r²SCAN + spin-orbit coupling run on C10H9BrRu [P21/m, no. 11] finished: valence spin splitting = 0.00 meV, valence spin splitting coefficient α = 0.00 eV Å, conduction spin splitting = 0.00 meV, conduction spin splitting coefficient α = 0.00 eV Å